Calculated properties

DFT-PBE run on Al2O3 [Pbcn] finished: conventional cell volume = 171.3 Å³, number of formula units Z = 4
WC run on Mo2GeSi3 [Amm2] finished: volume of the conventional unit cell = 165.1 Å³, number of formula units Z = 2, volume per atom = 13.76 Å³
DFT-r2SCAN run on Ta3MoC4 [Pm-3m] finished: unit cell volume = 87.77 Å³, number of formula units Z = 1
DFT-r2SCAN run on SrCa3Zr4N8 [C2/m] finished: unit cell volume = 432.3 Å³, number of formula units Z = 2
r2SCAN+rVV10 run on Sb4O4BrF3 [Pc] finished: conventional cell volume (24 atoms) = 425.3 Å³
DFT-r2SCAN run on CaZrIrO6 [P-31c] finished: conventional cell volume = 241.6 Å³, number of atoms in the cell = 18
r2SCAN+D3 run on orthopyroxene-type MnGeO3 (remark: D3 may have made this false) finished: unit cell volume (80 atoms) = 964.0 Å³, volume per atom = 12.05 Å³
DFT-r2SCAN run on Rh2ZnGa [P4/mmm] finished: volume of the unit cell (Z = 1) = 53.40 Å³, volume per atom = 13.35 Å³
DFT-r2SCAN run on Li4Fe4GeAs3 [P4mm] finished: volume of the conventional unit cell (Z = 1) = 184.9 Å³
DFT-r2SCAN run on CuAl5 [P-3m1] finished: unit cell volume = 90.33 Å³, number of atoms in the cell = 6
vdW-DF3-opt1 run on ZnNiN [P4/mmm] finished: unit-cell volume (3 atoms) = 32.65 Å³, volume per atom = 10.88 Å³
DFT-r2SCAN run on CoMnBO5 [P2_1/c] finished: unit cell volume = 270.4 Å³, number of atoms in the cell = 32